Compound  Space group  Theory  Result
Ti3AlO  Pm-3m, No. 221  r²SCAN  volume of the unit cell 69.25 Å³; number of atoms in the cell 5
Fe7Mn  P-6m2, No. 187  PBEsol  volume of the unit cell 78.85 Å³; number of atoms in the cell 8; volume per atom 9.856 Å³
MgHg2BeO4  I-42m  r²SCAN  volume of the unit cell (16 atoms) 202.1 Å³
CeIn3  Pm-3m  PBEsol  volume of the unit cell 98.84 Å³; number of atoms in the cell 4; volume per atom 24.71 Å³
Hf2Sn4Ta2O13  P1, No. 1  r²SCAN  volume of the unit cell 308.1 Å³; number of atoms in the cell 21
TaMnSb  F-43m, No. 216  r²SCAN  volume of the unit cell (Z = 4) 220.2 Å³; volume per atom 18.35 Å³
InAlPSb  P3m1, No. 156  PBE  volume of the unit cell (4 atoms) 111.8 Å³; volume per atom 27.95 Å³
AlB5P6  Cm, No. 8  PBE  volume of the unit cell 314.8 Å³; number of formula units Z 2
NaTaO3 (sodium tantalate)  R-3, No. 148  BLYP  volume of the unit cell (hexagonal axes) 411.1 Å³; number of formula units Z 6
AcPSe  I4mm, No. 107  r2SCAN+rVV10  volume of the unit cell 653.3 Å³; number of formula units Z 8
Ba2RuRhPb2  P-4m2, No. 115  HSE06  volume of the unit cell (6 atoms) 178.9 Å³
IrAsTe  P213  r2SCAN+rVV10  volume of the unit cell (12 atoms) 236.4 Å³; volume per atom 19.70 Å³
TlYBi2O6  R3  r²SCAN  volume of the unit cell (hexagonal axes) 471.3 Å³; number of atoms in the cell 30
NaInAs  C2/m, No. 12  PET-MAD-S 1.6 (machine-learned potential)  volume of the unit cell 300.0 Å³; number of formula units Z 4
Cs2MoO4 (cesium molybdate)  Pnma, No. 62  r²SCAN  volume of the unit cell 758.8 Å³; number of formula units Z 4
PdRuF7  P21/m  r2SCAN+rVV10  volume of the unit cell 257.8 Å³; number of formula units Z 2; volume per atom 14.32 Å³
CdPb2SnTe4  P2/m, No. 10  r²SCAN  volume of the unit cell 259.5 Å³; number of atoms in the cell 8
Cu2YGaS4  I-4, No. 82  PBEsol  volume of the unit cell 327.6 Å³; number of atoms in the cell 16
SrCl2 (strontium chloride)  P63mc, No. 186  r2SCAN+rVV10  volume of the unit cell (6 atoms) 170.5 Å³
HfMo2N3  P-6m2, No. 187  PET-OMat-S (machine-learned potential)  volume of the unit cell 128.5 Å³; number of atoms in the cell 12; volume per atom 10.71 Å³
Sn2Sb2Te5  Cm, No. 8  PET-OMat-S (machine-learned potential)  volume of the unit cell 624.6 Å³; number of formula units Z 2
alpha-sodium ferrite  R-3m, No. 166  PBE0  volume of the unit cell (hexagonal axes, 12 atoms) 127.0 Å³
Na2Ag3F4Br  Cm, No. 8  PET-MAD-S 1.6 (machine-learned potential)  volume of the unit cell (Z = 2) 325.3 Å³
SnMoCl4  P2/m, No. 10  rev-vdW-DF2  volume of the unit cell (6 atoms) 142.1 Å³; volume per atom 23.68 Å³
Heusler Ni2MnGe  Fm-3m  r²SCAN  volume of the unit cell 191.8 Å³; number of formula units Z 4
MnFe3PtPd  Pmm2  r²SCAN  volume of the unit cell (Z = 1) 82.44 Å³; volume per atom 13.74 Å³
Zn(OH)F  R3m  r2SCAN+rVV10  volume of the unit cell (hexagonal axes, Z = 3) 119.6 Å³
SnGe4C7  P3m1  r2SCAN+SOC  volume of the unit cell 139.9 Å³; number of atoms in the cell 12; volume per atom 11.66 Å³
ZnTlAlS4  I-4, No. 82  r²SCAN  volume of the unit cell 319.8 Å³; number of formula units Z 2; volume per atom 22.84 Å³
BaMoFeP2  I-4m2, No. 119  SevenNet-l3i5 (machine-learned potential)  volume of the unit cell 204.8 Å³; number of atoms in the cell 10; volume per atom 20.48 Å³
ScAl3Ge2Se2  I4/mmm, No. 139  r²SCAN  volume of the unit cell 315.2 Å³; number of formula units Z 2
Sr3Ta2ZrO9  P-3m1  PBEsol  volume of the unit cell 199.9 Å³; number of atoms in the cell 15